Simulation summary

## Cu2BN [R3m], (0001) surface
DFT (r2SCAN) results
E_surf: 0.09 J/m²

## Sn3Te2Se (01-11) [P3m1]
r²SCAN+rVV10 results
E_surf: 0.38 J/m²

## BS [R3m], (11-20) surface
r²SCAN+rVV10 results
E_surf: 1.41 J/m²

## Li2MgIn [Fm-3m], (110) surface, 14.1 Å film
rVV10 results
remark: doubtful: it includes the strain energy of another functional's geometry
E_surf: 0.73 J/m²

## Cu3Ta4O12 (02-21) [R3c]
DFT (r2SCAN) results
E_surf: 1.10 J/m²

## Cr5B6 [Cmmm], (111) surface
DFT (r2SCAN) results
E_surf: 2.66 J/m²

## MoCS (010) [Cmc2_1], slab thickness = 10.1 Å
PET-OMat-S (machine-learned potential) results
E_surf: -0.55 J/m²

## K2AgBi (110) [Cmcm], terminated by K over Bi
r²SCAN+rVV10 results
E_surf: 0.40 J/m²

## CoRuP2 [P21/m], (111) surface, no spin
DFT (r2SCAN) results
E_surf: 1.42 J/m²

## Au4CuGa (010) [Cmmm], slab thickness = 10.9 Å
vdW-DF3-opt2 results
remark: doubtful: it includes the strain energy of another functional's geometry
E_surf: 1.04 J/m²

## MnCo8 (301) [I4/mmm]
DFT (r2SCAN) results
E_surf: 2.38 J/m²

## Sr16SbSi7O32 (100) [P1]
DFT (r2SCAN) results
remark: may be polar
E_surf: 0.90 J/m²

## L12 TaIr3 (100) [Pm-3m], terminated by half a layer of Ir over TaIr
DFT (r2SCAN) results
E_surf: 3.59 J/m²

## DyMgB4 (021) [Cmmm]
DFT (r2SCAN) results
E_surf: 2.22 J/m²

## Y3Co8Sn4 (10-10) [P6_3mc]
DFT (r2SCAN) results
E_surf: 1.42 J/m²

## CaAg6Ga2 (112) [P4/mmm]
DFT (r2SCAN) results
E_surf: 0.87 J/m²

## La3CBi (001) [Pnma], terminated by La over Bi
r²SCAN+rVV10 results
E_surf: 0.91 J/m²

## SrAgIn2 (11-20) [R-3m], slab thickness = 9.3 Å
DFT (LDA) results
remark: doubtful: it includes the strain energy of another functional's geometry
E_surf: 0.81 J/m²

## Mg2B [C2/m], (010) surface, 9.4 Å film
DFT (r2SCAN) results
E_surf: 1.25 J/m²

## Pd3Ge [I4/mcm], (101) surface
DFT (r2SCAN) results
E_surf: 1.35 J/m²

## PtPSCl (20-1) [Pc]
DFT (r2SCAN) results
E_surf: 0.53 J/m²

## Rb2LiAlF6 (111) [Fm-3m]
DFT (r2SCAN) results
E_surf: 0.33 J/m²

## Hf3Zr2Ni2 [C2/m], (10-1) surface, no spin
DFT (r2SCAN) results
E_surf: 1.87 J/m²

## MnCo (101) [P4/mmm]
DFT (r2SCAN) results
E_surf: 2.27 J/m²

## C14H16CdN2O6S (010) [C2/c], terminated by 2 H (out of H2S) over 2 C (out of C6H4O4), 2 H, half a layer of C, 2 H, C4H4O4 (out of C6H4O4), S (out of H2S) and C2N2
r²SCAN+rVV10 results
E_surf: 0.30 J/m²

## Ti6IrGa (312) [Pm-3]
DFT (r2SCAN) results
E_surf: 2.08 J/m²

## Ba3SrMg2Te2O12 (01-18) [R3m]
DFT (r2SCAN) results
E_surf: 1.28 J/m²

## ZrAu (001) [P4mm]
DFT (r2SCAN) results
E_surf: 1.39 J/m²

## InGeTe2 [P21/c], (011) surface
r²SCAN+rVV10 results
E_surf: 0.28 J/m²

## Cs2TlCl5 [I4mm], (100) surface, 7.7 Å film
DFT (LDA) results
remark: doubtful: it includes the strain energy of another functional's geometry
E_surf: 0.16 J/m²

## ZrTaW2C4 [P21/m], (010) surface, 7.8 Å film
PET-OMAD-S (machine-learned potential) results
E_surf: 3.04 J/m²

## CsCoF3 [P63/mmc], (11-20) surface, 12.5 Å film
hybrid DFT (HSE06) results
remark: doubtful: the reference from which the result counts may be unsound
E_surf: 0.10 J/m²